compound	space group	system	theory	remark	result
NaHTe	P2$_1$/m	-	r²SCAN	-	G$_H$ 7.08 GPa; VRH Young's modulus 18.47 GPa; ν (Hill average) 0.304; longitudinal acoustic velocity (polycrystalline average) 2.687 km/s; polycrystalline transverse sound velocity 1.427 km/s
AuNi$_2$InSb	P3m1	-	PET-OMat-S (machine-learned potential)	-	G$_H$ 34.56 GPa; VRH Young's modulus 93.84 GPa; second-order elastic constant C$_{11}$ 158.3 GPa; second-order elastic constant C$_{12}$ 102.2 GPa; second-order elastic constant C$_{13}$ 74.92 GPa; second-order elastic constant C$_{33}$ 169.8 GPa
Be$_4$IrIn	F$\bar{4}$3m	-	SevenNet-0+D3(BJ) (machine-learned potential)	-	G$_H$ 72.50 GPa; VRH Young's modulus 196.7 GPa; second-order elastic constant C$_{11}$ 326.6 GPa; second-order elastic constant C$_{12}$ 179.8 GPa; second-order elastic constant C$_{44}$ 71.92 GPa; ν (Hill average) 0.357
CsPdH$_3$	P6$_3$/mmc	-	GGA-PBEsol	-	G$_H$ 10.40 GPa; VRH Young's modulus 27.34 GPa; second-order elastic constant C$_{11}$ 29.94 GPa; second-order elastic constant C$_{12}$ 15.24 GPa; second-order elastic constant C$_{13}$ 3.97 GPa; second-order elastic constant C$_{33}$ 151.7 GPa
BeZnSi$_2$Bi$_4$	I$\bar{4}$	-	N12	-	G$_H$ 25.51 GPa; VRH Young's modulus 64.09 GPa; second-order elastic constant C$_{11}$ 66.63 GPa; second-order elastic constant C$_{12}$ 31.56 GPa; second-order elastic constant C$_{13}$ 32.07 GPa; second-order elastic constant C$_{33}$ 69.48 GPa
MgY$_2$GeO$_6$	R$\bar{3}$	-	GGA-PBEsol	-	G$_H$ 63.09 GPa; VRH Young's modulus 164.2 GPa; second-order elastic constant C$_{11}$ 280.1 GPa; second-order elastic constant C$_{12}$ 123.3 GPa; second-order elastic constant C$_{13}$ 52.00 GPa
CaMg$_2$Sb$_2$	P$\bar{3}$m1	at 6 GPa	PET-OMAD-S (machine-learned potential)	-	G$_H$ 33.19 GPa; VRH Young's modulus 84.85 GPa; second-order elastic constant C$_{11}$ 110.1 GPa; second-order elastic constant C$_{12}$ 47.30 GPa; second-order elastic constant C$_{13}$ 43.09 GPa; second-order elastic constant C$_{33}$ 90.37 GPa
La$_4$NiIr$_3$	Pm	-	PET-OMat-S (machine-learned potential)	-	G$_H$ 15.27 GPa; VRH Young's modulus 41.07 GPa; highest Γ-point phonon frequency of the simulation cell 251.6 cm^-1; alloy formation enthalpy from the R$\bar{3}$m parent compounds LaIr and LaNi -7.182 meV per atom; ν (Hill average) 0.345; longitudinal acoustic velocity (polycrystalline average) 2.790 km/s
TaWIr$_6$	P$\bar{6}$m2	-	PET-OMat-S (machine-learned potential)	-	G$_H$ 187.1 GPa; VRH Young's modulus 471.6 GPa; second-order elastic constant C$_{11}$ 591.3 GPa; second-order elastic constant C$_{12}$ 189.2 GPa; second-order elastic constant C$_{13}$ 184.5 GPa; second-order elastic constant C$_{33}$ 656.5 GPa
CsBiIn$_2$Br$_6$	R3	-	PET-OMat-S (machine-learned potential)	-	G$_H$ 1.94 GPa; VRH Young's modulus 5.50 GPa; second-order elastic constant C$_{11}$ 13.34 GPa; second-order elastic constant C$_{12}$ 11.38 GPa; second-order elastic constant C$_{13}$ 8.86 GPa; second-order elastic constant C$_{33}$ 13.42 GPa
In$_7$As$_4$Sb$_3$	R3	-	GGA-PBEsol	-	G$_H$ 23.25 GPa; VRH Young's modulus 60.29 GPa; second-order elastic constant C$_{11}$ 85.20 GPa; second-order elastic constant C$_{12}$ 34.09 GPa; second-order elastic constant C$_{13}$ 28.88 GPa
YBiS$_3$	P2$_1$/m	-	GGA-PBEsol	-	G$_H$ 28.01 GPa; VRH Young's modulus 73.09 GPa; highest Γ-point phonon frequency of the simulation cell 310.0 cm^-1; ν (Hill average) 0.305; longitudinal acoustic velocity (polycrystalline average) 4.218 km/s; polycrystalline transverse sound velocity 2.235 km/s
SrPbZn2O2S2	P3m1, No. 156	-	rev-vdW-DF2	-	G$_H$ 29.58 GPa; VRH Young's modulus 77.66 GPa; second-order elastic constant C$_{11}$ 112.8 GPa; second-order elastic constant C$_{12}$ 53.00 GPa; second-order elastic constant C$_{13}$ 49.07 GPa
Sn$_2$GeS$_2$Se$_4$	P3m1	-	optB88-vdW	-	G$_H$ 16.67 GPa; VRH Young's modulus 42.98 GPa; second-order elastic constant C$_{11}$ 97.48 GPa; second-order elastic constant C$_{12}$ 33.64 GPa; second-order elastic constant C$_{13}$ 18.73 GPa; second-order elastic constant C$_{33}$ 29.01 GPa
CoCuAl	Imma	-	MACE-MPA-0 (machine-learned potential)	-	G$_H$ 56.82 GPa; VRH Young's modulus 151.7 GPa; ν (Hill average) 0.335; longitudinal acoustic velocity (polycrystalline average) 5.897 km/s; polycrystalline transverse sound velocity 2.939 km/s; θ$_D$ from the mean sound velocity 422.2 K
Sn$_3$Ge$_3$S$_2$Te$_4$	Cm	-	PET-OMat-S (machine-learned potential)	-	G$_H$ 16.12 GPa; VRH Young's modulus 40.68 GPa; ν (Hill average) 0.262; longitudinal acoustic velocity (polycrystalline average) 2.998 km/s; polycrystalline transverse sound velocity 1.703 km/s; θ$_D$ from the mean sound velocity 184.3 K
Mo$_2$Co$_5$NiAl$_4$	I4/mmm	-	EAM (force field)	doubtful: it relaxed to a cell whose proportions differ from the given one's by over 8%	G$_H$ 34.02 GPa; VRH Young's modulus 92.56 GPa; second-order elastic constant C$_{11}$ 168.8 GPa; second-order elastic constant C$_{12}$ 75.14 GPa; second-order elastic constant C$_{13}$ 106.2 GPa; second-order elastic constant C$_{33}$ 107.5 GPa
In$_3$P$_2$As	I$\bar{4}$m2	-	GGA-PBEsol	-	G$_H$ 30.10 GPa; VRH Young's modulus 77.82 GPa; second-order elastic constant C$_{11}$ 109.7 GPa; second-order elastic constant C$_{12}$ 28.87 GPa; second-order elastic constant C$_{13}$ 49.44 GPa